{"compound": "AgPbSeI", "space_group": "R3m", "method": "DFT-PBEsol", "Voigt–Reuss–Hill shear modulus [GPa]": 11.60, "Young's modulus E in the Hill approximation [GPa]": 32.17, "elastic stiffness constant C11 [GPa]": 63.73, "elastic stiffness constant C12 [GPa]": 39.46, "elastic stiffness constant C13 [GPa]": 40.40}
{"compound": "tetragonal Pt4NiCu3", "space_group": "P4/mmm", "method": "SevenNet-0 (machine-learned potential)", "Voigt–Reuss–Hill shear modulus [GPa]": 60.76, "Young's modulus E in the Hill approximation [GPa]": 166.0, "elastic stiffness constant C11 [GPa]": 255.1, "elastic stiffness constant C12 [GPa]": 193.1, "elastic stiffness constant C13 [GPa]": 173.5, "elastic stiffness constant C33 [GPa]": 273.7}